DFT results

Q: What does r²SCAN+rVV10 give for tetragonal TiTaSe in P4/nmm (remark: the magnetic order is undecided)?
A: The maximum local magnetic moment is 0.43 Bohr magnetons, the saturation magnetic polarisation J_s is 0.00 T, the absolute DOS spin polarization at E_F is 0.00 % and the lowest energy among non-FM spin configurations, referenced to FM is -1 meV per magnetic atom.

Task: estimate the r2SCAN result for tetragonal NiPd5Hg4 in P4/mmm (remark: the magnetic order is undecided).
Answer: maximum local magnetic moment 1.06 Bohr magnetons, saturation magnetic polarisation J_s 0.08 T, absolute DOS spin polarization at E_F 35 % and lowest energy among non-FM spin configurations, referenced to FM 3 meV per magnetic atom

Q: What does r²SCAN+U give for monoclinic La4Cu3MoO12 in P2_1/m (remark: the magnetic order is undecided)?
A: The maximum local magnetic moment is 0.62 Bohr magnetons, the saturation magnetic polarisation J_s is 0.00 T and the lowest energy among non-FM spin configurations, referenced to FM is -42 meV per magnetic atom.

Task: estimate the r²SCAN+U result for rhombohedral Zn3MnFe8O16 in R3m.
Answer: maximum local magnetic moment 4.02 Bohr magnetons, saturation magnetic polarisation J_s 0.00 T and lowest energy among non-FM spin configurations, referenced to FM -65 meV per magnetic atom

Q: What does r2SCAN give for monoclinic PbNdMgOsO6 in P2_1 (remark: 4f moments left out)?
A: The maximum local magnetic moment is 1.31 Bohr magnetons, the saturation magnetic polarisation J_s is 0.00 T and the lowest energy among non-FM spin configurations, referenced to FM is -42 meV per magnetic atom.

Task: estimate the r²SCAN+U result for triclinic MgTaV2O6 in P1 (remark: the magnetic order is undecided).
Answer: maximum local magnetic moment 1.96 Bohr magnetons and saturation magnetic polarisation J_s 0.00 T

Task: estimate the r²SCAN+U result for orthorhombic Fe2MoO6 in Cmc2_1.
Answer: maximum local magnetic moment 3.67 Bohr magnetons, saturation magnetic polarisation J_s 0.00 T and lowest energy among non-FM spin configurations, referenced to FM -178 meV per magnetic atom

Task: estimate the r2SCAN result for monoclinic Mg2VO4 in P2_1/m (remark: the magnetic order is undecided).
Answer: maximum local magnetic moment 0.87 Bohr magnetons, saturation magnetic polarisation J_s 0.16 T, absolute DOS spin polarization at E_F 100 % and lowest energy among non-FM spin configurations, referenced to FM -1 meV per magnetic atom

Q: What does r²SCAN+U give for monoclinic MgCoGe2O6 in C2/c?
A: The maximum local magnetic moment is 2.61 Bohr magnetons, the saturation magnetic polarisation J_s is 0.00 T and the lowest energy among non-FM spin configurations, referenced to FM is -2 meV per magnetic atom.

Task: estimate the r²SCAN+U result for spinel MgFe2O4.
Answer: maximum local magnetic moment 4.03 Bohr magnetons, saturation magnetic polarisation J_s 0.00 T and lowest energy among non-FM spin configurations, referenced to FM -2 meV per magnetic atom
As measured, it has an ordered moment of 2.48 μB (spinel, for Fe, Fe3+ on octahedral B site, 14 mol% Mg on A sites, neutron diffraction) and a saturation magnetisation of 0.14 T (spinel).

Q: What does r2SCAN give for TaFeIr2Al2 in P-3m1?
A: The maximum local magnetic moment is 1.75 Bohr magnetons, the saturation magnetic polarisation J_s is 0.00 T, the absolute DOS spin polarization at E_F is 0.00 % and the lowest energy among non-FM spin configurations, referenced to FM is -56 meV per magnetic atom.

Task: estimate the r2SCAN result for hexagonal ScTi in P-6m2.
Answer: maximum local magnetic moment 0.86 Bohr magnetons, saturation magnetic polarisation J_s 0.00 T, absolute DOS spin polarization at E_F 0.00 % and lowest energy among non-FM spin configurations, referenced to FM -23 meV per magnetic atom

Q: What does r²SCAN+U give for Ba8InCr7F40 in P1 (remark: the magnetic order is undecided)?
A: The maximum local magnetic moment is 2.38 Bohr magnetons, the saturation magnetic polarisation J_s is 0.04 T and the lowest energy among non-FM spin configurations, referenced to FM is -1 meV per magnetic atom.

Q: What does r2SCAN give for orthorhombic Ba2PdO2N in Immm (remark: the magnetic order is undecided)?
A: The maximum local magnetic moment is 0.56 Bohr magnetons, the saturation magnetic polarisation J_s is 0.11 T, the absolute DOS spin polarization at E_F is 81 % and the lowest energy among non-FM spin configurations, referenced to FM is 0.0 meV per magnetic atom.

Q: What does r²SCAN+U give for delafossite AgCrO2?
A: The maximum local magnetic moment is 2.47 Bohr magnetons, the saturation magnetic polarisation J_s is 0.00 T and the lowest energy among non-FM spin configurations, referenced to FM is -3.6 meV per magnetic atom.

Task: estimate the r²SCAN+U+rVV10 result for tetragonal MoO(PO4) in P4/n (remark: the magnetic order is undecided).
Answer: maximum local magnetic moment 0.43 Bohr magnetons, saturation magnetic polarisation J_s 0.15 T and lowest energy among non-FM spin configurations, referenced to FM 0.0 meV per magnetic atom

Q: What does r2SCAN give for monoclinic CoNiIr3In2 in Cm?
A: The maximum local magnetic moment is 1.94 Bohr magnetons, the saturation magnetic polarisation J_s is 0.33 T, the absolute DOS spin polarization at E_F is 29 % and the lowest energy among non-FM spin configurations, referenced to FM is 29 meV per magnetic atom.

Q: What does HSEsol give for FeBe8Ge3Si4P16 in I-4 (remark: the magnetic order is undecided)?
A: The maximum local magnetic moment is 3.48 Bohr magnetons, the saturation magnetic polarisation J_s is 0.09 T and the lowest energy among non-FM spin configurations, referenced to FM is 23 meV per magnetic atom.

Q: What does r2SCAN give for AgUO4 in Cmmm?
A: The maximum local magnetic moment is 0.37 Bohr magnetons, the saturation magnetic polarisation J_s is 0.00 T and the lowest energy among non-FM spin configurations, referenced to FM is -40 meV per magnetic atom.

Task: estimate the r2SCAN result for monoclinic Co7Ge4 in Cm.
Answer: maximum local magnetic moment 1.54 Bohr magnetons, saturation magnetic polarisation J_s 0.00 T and absolute DOS spin polarization at E_F 0.00 %

Task: estimate the r2SCAN result for rhombohedral Sc2ZrCo9 in R-3m.
Answer: maximum local magnetic moment 1.74 Bohr magnetons, saturation magnetic polarisation J_s 0.88 T, absolute DOS spin polarization at E_F 56 % and lowest energy among non-FM spin configurations, referenced to FM 49 meV per magnetic atom

Task: estimate the r2SCAN result for tetragonal FeGaCrO4 in P4_122 (remark: the magnetic order is undecided).
Answer: maximum local magnetic moment 3.27 Bohr magnetons, saturation magnetic polarisation J_s 0.16 T and lowest energy among non-FM spin configurations, referenced to FM -44 meV per magnetic atom

Task: estimate the r²SCANh result for rhombohedral KOsF6 in R-3 (remark: the magnetic order is undecided).
Answer: maximum local magnetic moment 1.44 Bohr magnetons, saturation magnetic polarisation J_s 0.00 T and lowest energy among non-FM spin configurations, referenced to FM 0.0 meV per magnetic atom

Q: What does r2SCAN give for orthorhombic Ru3WO8 in Immm?
A: The maximum local magnetic moment is 0.64 Bohr magnetons, the saturation magnetic polarisation J_s is 0.00 T and the absolute DOS spin polarization at E_F is 0.00 %.